DFT results

* orthorhombic NbOF3 [Cmcm, #63]: the Bethe-Salpeter equation (on r2SCAN's bands) Bethe-Salpeter binding energy E_b of the first singlet exciton 1.103 eV, energy offset ΔE of the lowest optically bright exciton from the lowest singlet state 0.000 meV, total oscillator strength of the lowest bright exciton 2.09 per nm³, oscillator strength f of the lowest-energy bright exciton, maximized over light polarization 6.3 per nm³, E(S_1) − E(T_1) 99.1 meV